| formula | space group | observed | functional | remark | result |
|---|---|---|---|---|---|
| Nb2S3 | #12 | - | DFT (r2SCAN) | - | stiffness matrix element C44 71.1 GPa; stiffness matrix element C55 68.7 GPa; stiffness matrix element C66 67.6 GPa; stiffness matrix element C25 -23.2 GPa; stiffness matrix element C35 -27.5 GPa |
| MgSeF6 | #14 | - | DFT (r2SCAN) | - | stiffness matrix element C11 50.2 GPa; stiffness matrix element C12 24.2 GPa; stiffness matrix element C13 -17.2 GPa; stiffness matrix element C22 71.2 GPa; stiffness matrix element C23 -1.4 GPa; stiffness matrix element C33 115 GPa |
| GaSiF5 | #71 | - | DFT (r2SCAN) | elastically unstable | stiffness matrix element C44 2.1 GPa; stiffness matrix element C55 -2.3 GPa; stiffness matrix element C66 12.6 GPa |
| Nb5Sn | #65 | - | DFT (r2SCAN) | - | stiffness matrix element C11 230 GPa; stiffness matrix element C12 135 GPa; stiffness matrix element C13 137 GPa; stiffness matrix element C22 254 GPa; stiffness matrix element C23 128 GPa; stiffness matrix element C33 241 GPa |
| B2 YMg | Pm-3m | C11 = 53.3 GPa, C12 = 36.4 GPa, C44 = 39 GPa | DFT (r2SCAN) | - | stiffness matrix element C11 59.1 GPa; stiffness matrix element C12 36.8 GPa; stiffness matrix element C44 44.0 GPa |
| MgGaAlSe4 | #82 | - | r²SCAN+rVV10 | - | stiffness matrix element C11 58.9 GPa; stiffness matrix element C12 25.9 GPa; stiffness matrix element C13 35.0 GPa; stiffness matrix element C33 56.5 GPa; stiffness matrix element C44 33.8 GPa; stiffness matrix element C66 27.1 GPa |
| RbBiSiS4 | #14 | - | r²SCAN+rVV10 | - | stiffness matrix element C11 62.7 GPa; stiffness matrix element C12 11.1 GPa; stiffness matrix element C13 12.7 GPa; stiffness matrix element C22 54.5 GPa; stiffness matrix element C23 7.3 GPa; stiffness matrix element C33 42.7 GPa |
| SrSb3Se6 | #11 | - | r²SCAN+rVV10 | - | stiffness matrix element C46 5.6 GPa |
| Sc2Cu2In | #127 | - | DFT (r2SCAN) | - | stiffness matrix element C11 161 GPa; stiffness matrix element C12 61.0 GPa; stiffness matrix element C13 70.0 GPa; stiffness matrix element C33 123 GPa; stiffness matrix element C44 61.9 GPa; stiffness matrix element C66 50.6 GPa |
| Tb4N2Se3 | #12 | - | DFT (r2SCAN) | - | stiffness matrix element C46 -8.6 GPa |
| MgTi11O20 | Cm | - | r²SCAN+U | - | stiffness matrix element C46 -7.1 GPa |
| alpha-Ba2ZrF8 | - | - | DFT (r2SCAN) | - | stiffness matrix element C44 32.9 GPa; stiffness matrix element C55 23.9 GPa; stiffness matrix element C66 25.6 GPa |
| Rb3Tl2Br9 | #164 | - | r²SCAN+rVV10 | - | stiffness matrix element C11 33.5 GPa; stiffness matrix element C12 14.3 GPa; stiffness matrix element C13 12.0 GPa; stiffness matrix element C33 33.4 GPa; stiffness matrix element C44 4.4 GPa; stiffness matrix element C14 2.6 GPa |
| Y5CS5 | #12 | - | DFT (r2SCAN) | - | stiffness matrix element C44 38.4 GPa; stiffness matrix element C55 64.9 GPa; stiffness matrix element C66 47.3 GPa; stiffness matrix element C15 -17.8 GPa; stiffness matrix element C25 3.4 GPa; stiffness matrix element C35 12.3 GPa |
| TiNb6Mn2 | C2/m | - | DFT (r2SCAN) | - | stiffness matrix element C11 189 GPa; stiffness matrix element C12 88.2 GPa; stiffness matrix element C13 106 GPa; stiffness matrix element C22 178 GPa; stiffness matrix element C23 93.5 GPa; stiffness matrix element C33 211 GPa |
| La2Au3GaAl4 | #115 | - | DFT (r2SCAN) | - | stiffness matrix element C11 167 GPa; stiffness matrix element C12 47.6 GPa; stiffness matrix element C13 78.3 GPa; stiffness matrix element C33 146 GPa; stiffness matrix element C44 50.1 GPa; stiffness matrix element C66 38.3 GPa |